When Ag2Mg(CO3)2 (space group C2/m) is calculated with r²SCAN shifted to the HSE06 gap, the static index of refraction (electronic only) is 1.79, the clamped-ion dielectric permittivity ε(∞) is 3.21, the real refractive index (589 nm) is 1.82, the birefringence in the long-wavelength limit is 0.188, the double refraction for 589 nm light is 0.202 and the Vd is 40.
When HfZrNi4In2 (space group P-6m2, No. 187) is calculated with DFT-r2SCAN, the partial DOS of Hf 5d states at EF per eV and Hf atom is 0.68, the partial DOS of Zr 4d states at EF per eV and Zr atom is 0.77, the partial DOS of Ni 3d states at EF per eV and Ni atom is 0.45, the partial DOS of In 5s states at EF per eV and In atom is 0.023 and the partial DOS of In 5p states at EF per eV and In atom is 0.51.